{"formula": "KBCl4", "sg": "P2_1/m, No. 11", "xc": "r2SCAN+rVV10", "mean Bader effective charge Q_B of K [e]": 0.88, "mean Bader effective charge Q_B of B [e]": 2.05, "mean Bader effective charge Q_B of Cl [e]": -0.73}
{"formula": "InSn2Br5", "sg": "I4/mcm, No. 140", "case": "n-type conduction", "xc": "r2SCAN+SOC", "peak thermoelectric power factor per relaxation time at 600 K for a thermopower magnitude of 100 μV/K or more [×10¹⁰ W/(m K² s)]": 15}
{"formula": "RhTeCl", "sg": "C2/m", "case": "electrons", "xc": "HSE06+SOC", "Seebeck coefficient S at T = 900 K and doping concentration 1e+18 cm⁻³ [uV/K]": -747, "Seebeck coefficient S at T = 900 K and doping concentration 1e+19 cm⁻³ [uV/K]": -549, "Seebeck coefficient S at T = 900 K and doping concentration 1e+20 cm⁻³ [uV/K]": -352, "Seebeck coefficient S at T = 900 K and doping concentration 1e+21 cm⁻³ [uV/K]": -166}
{"formula": "Tl3Cd2VF9", "sg": "P-3m1", "xc": "hybrid DFT (HSE06)", "highest V on-site moment magnitude within atom-centered spheres [Bohr magnetons]": 2.28}
{"formula": "SrCo2Al9", "sg": "P6/mmm, No. 191", "case": "dilute Bi impurity", "xc": "DFT (r2SCAN)", "remark": "it replaces Al; with a chemical potential of -0.35 eV for the replaced atom", "heat of solution ΔH_sol from the pure element [eV]": 0.90}
{"formula": "Ag2MnCl6", "sg": "P2_1/c, No. 14", "xc": "r2SCAN+U", "density of states at the Fermi level [per eV per atom]": 0.36}
{"formula": "Mn4FeNi15", "sg": "P4/mmm, No. 123", "xc": "hybrid DFT (HSE06)", "heat of formation [eV atom⁻¹]": -0.26}
{"formula": "Zr6Zn23", "sg": "Fm-3m, No. 225", "xc": "DFT (r2SCAN)", "average volume per atom [Å³/atom]": 15.5}